Formula, Space group, Functional, Result
Ba3OsO6, "P-1, No. 2", r²SCAN, Os-site μ_spin magnitude (incl. SOC) 0.82 Bohr magnetons
V6CrSn, "Pm-3, No. 200", r²SCAN, V-site μ_spin magnitude (incl. SOC) 0.32 Bohr magnetons; Cr-site μ_spin magnitude (incl. SOC) 2.21 Bohr magnetons; total spin magnetic moment with spin-orbit coupling 0.09 μB per formula unit
BaSr2IrO5, Immm, r²SCAN, Ir-site μ_spin magnitude (incl. SOC) 0.24 Bohr magnetons
La2NiPuO8, "P-1, No. 2", r2SCAN+U, Ni-site μ_spin magnitude (incl. SOC) 0.89 Bohr magnetons; Pu-site μ_spin magnitude (incl. SOC) 0.93 Bohr magnetons; total spin magnetic moment with spin-orbit coupling 1.94 μB per formula unit
VAu8Al2, "Cm, No. 8", r²SCAN, V-site μ_spin magnitude (incl. SOC) 2.40 Bohr magnetons
Fr2EuP2O7, "C2/c, No. 15", r²SCAN, Eu-site μ_spin magnitude (incl. SOC) 6.74 Bohr magnetons; total spin magnetic moment with spin-orbit coupling 6.98 μB per formula unit
IrVTe4, "Pmn2_1, No. 31", r2SCAN+rVV10, V-site μ_spin magnitude (incl. SOC) 1.43 Bohr magnetons
NiIrCu, Cmcm, r²SCAN, Ni-site μ_spin magnitude (incl. SOC) 0.39 Bohr magnetons; Ir-site μ_spin magnitude (incl. SOC) 0.29 Bohr magnetons